Simulation summary

According to r2SCAN+rVV10, Cd₃Te₂S in P3m1 has a cell volume (6 atoms) of 187.3 Å³ and a volume per atom of 31.21 Å³.
At the DFT (PBEsol) level, zinc-blende tin carbide shows a volume of the unit cell (8 atoms) of 127.1 Å³ and a volume per atom of 15.89 Å³.